Simulation summary

[DFT-LDA] Cd3 Mg2 S5 in R-3m, No. 166: conventional cell volume (hexagonal axes) = 559.7 Å³, number of formula units Z = 3
[r²SCAN] Fe3 Ga1 Ni4 in P4/mmm, No. 123: unit-cell volume = 91.35 Å³, number of formula units Z = 1
[PBE+D3(BJ)] Re1 S1 Se3 W1 in P3m1, No. 156: unit-cell volume = 112.5 Å³, number of formula units Z = 1
[r²SCAN] ordered Sr0.5Ca0.5O in I41/amd, No. 141: volume of the unit cell (16 atoms) = 248.2 Å³
[GGA-PBEsol] Al5 Zn3 in Cmmm, No. 65: volume of the unit cell (Z = 2) = 249.1 Å³
[r2SCAN+rVV10] GeS in P21/m: unit cell volume = 167.0 Å³, number of atoms in the cell = 8
[GGA-PBEsol] Mo1 Ta8 V3 in I4mm, No. 107: unit cell volume = 392.0 Å³, number of formula units Z = 2
[SevenNet-l3i5 (machine-learned potential)] LaHfAgN in Cmcm: unit cell volume (Z = 4) = 314.6 Å³
[GGA-PBEsol] Al2 Ga1 In1 N4 in P3m1, No. 156: volume of the unit cell = 95.08 Å³, number of formula units Z = 1, volume per atom = 11.88 Å³
[r2SCAN+rVV10] In3 Ta1 Te4 in Pnma, No. 62: cell volume V (Z = 4) = 1145 Å³
[HSE] ScCu2Al3 in P6/mmm: conventional cell volume (Z = 1) = 94.85 Å³
[GGA-PBEsol] Br3 Cs2 Ge2 I3 in Cm, No. 8: cell volume V (20 atoms) = 749.7 Å³
[LAK] Ba3 Ge1 O2 Sn1 Sr3 in R-3m, No. 166: conventional cell volume (hexagonal axes, 30 atoms) = 905.3 Å³
[GGA-PBEsol] Au3 Ge1 Sc4 in R-3m, No. 166: unit-cell volume (hexagonal axes) = 451.4 Å³, number of formula units Z = 3
[optB88-vdW] Ag2 Li1 Na1 Se4 Zn2 in C222, No. 21: volume of the conventional unit cell (20 atoms) = 606.8 Å³
[PET-MAD-S 1.6 (machine-learned potential)] BaSrMgAs2 in Cmc21: volume of the unit cell = 611.7 Å³, number of formula units Z = 4
[SevenNet-0 (machine-learned potential)] SrNiRuGe2 in I-4m2: unit cell volume = 192.2 Å³, number of formula units Z = 2
[HSE] As4 Ba3 Pd1 in Immm, No. 71: cell volume = 487.4 Å³, number of formula units Z = 2
[r²SCAN] Y4RhZn3 in P4/mmm: unit cell volume (Z = 1) = 175.3 Å³
[vdW-DF2] Ta5W2 in R-3m: volume of the unit cell (hexagonal axes) = 390.4 Å³, number of formula units Z = 3
[r²SCAN] Ca8 In2 O11 in Cmcm, No. 63: unit cell volume = 1129 Å³, number of formula units Z = 4, volume per atom = 13.44 Å³
[HSE] O6 Pb1 S1 Sr1 in P312, No. 149: unit cell volume = 120.0 Å³, number of formula units Z = 1
[r2SCAN+U] Li1 Mg14 Ni4 O20 Tc1 in P-1, No. 2: cell volume = 739.2 Å³, number of formula units Z = 2
[GGA-PBEsol] Sc2InAl3Cd3O12 in Cm: volume of the conventional unit cell (Z = 2) = 502.5 Å³
[r2SCAN+rVV10] Ir1 Te3 Zr3 in P63/m, No. 176: unit cell volume (Z = 2) = 413.7 Å³, volume per atom = 29.55 Å³
[r²SCAN] Au2 Cs4 P1 Sb1 in Amm2, No. 38: volume of the conventional unit cell = 623.2 Å³, number of atoms in the cell = 16
[DFT-LDA] Hg2 Pb1 S5 Se1 Zn3 in Cm, No. 8: volume of the unit cell = 539.9 Å³, number of atoms in the cell = 24
[WC] cubic BZO in Pm-3m, No. 221: volume of the unit cell = 73.54 Å³, number of atoms in the cell = 5, volume per atom = 14.71 Å³
[HSE] ZrNb2Si6 in C222: unit cell volume (18 atoms) = 270.6 Å³
[r²SCAN] CsSH (cesium hydrosulfide) in Pmc21, No. 26: cell volume (Z = 2) = 158.0 Å³
[HSE] Rb2ZnGeSe4 in I-42m: cell volume = 465.1 Å³, number of atoms in the cell = 16, volume per atom = 29.07 Å³
[DFT-LDA] ordered Hf0.25Ti0.75Si in Pm, No. 6: volume of the unit cell = 118.2 Å³, number of atoms in the cell = 8